formula	symmetry	system	experiment	functional	result
ZrAl3C3	P63/mmc	-	-	r²SCAN+rVV10, from the Fermi surface	mean free-carrier plasma frequency ωpl 4.25 eV
InPb2Sn	P4/mmm	-	-	r²SCAN	net magnetic moment μ 0.00 μB per atom
MnNb2O7	C2/c	-	-	PBEsol	volume 10.9 Å^3/atom
AgHgInI6	C2	-	-	PBE	density 2.52 g/cm³; cohesive energy (E_coh) 1.82 eV atom⁻¹
RbNaO	R-3m	-	-	r²SCAN+rVV10	incompressibility 15 GPa
TaMo2CN2	P-6m2	-	-	rVV10	DOS within ~0.2 eV of EF 0.334 states/eV per atom
SmPdSb	P6_3mc	-	-	PBE	volume 23.6 Å^3/atom
TaNbN2	Pmm2	-	-	PBE	DOS within ~0.4 eV of EF 0.089 states/eV per atom
KPbCrF6	F-43m	-	-	r²SCAN+U	formation energy -2.89 eV atom⁻¹
yttrium thiophosphate	I-4	-	-	PBEsol	effective mass of electrons 1.45 m0
MgH4TeO6	P1	-	-	r²SCAN+rVV10	density 4.11 g/cm³; energy above the lowest-energy combination of other phases 28 meV per atom; cohesive energy (E_coh) 3.99 eV atom⁻¹
Zr2PbC	P6_3/mmc	-	-	r²SCAN, from the optical spectrum	Drude plasma energy ħω_p 4.94 eV
hafnium titanate	P2_1	-	HfTiO4 (orthorhombic, Pbcn): optical gap = 3.42 eV (nanostructure, nanocrystalline sputtered film, allowed indirect transition, optical transmission)	r²SCAN+rVV10	calculated band-gap energy 2.92 eV
AlB2-type yttrium diboride	-	-1.5% biaxial strain in the (10-10) plane	-	PBEsol	min. optical phonon freq. at Γ (imag. as negative) 371.4 cm⁻¹; λep 0.375; electronic MFP λe (T = 300 K) 10.54 nm
La3Mn2Si2H4	I4/mmm	-	-	r²SCAN	net magnetic moment μ 0.00 μB per atom
ScUO4	C2/c	-	-	r²SCAN	density 8.12 g/cm³; energy above the lowest-energy combination of other phases 39 meV per atom; cohesive energy (E_coh) 7.11 eV atom⁻¹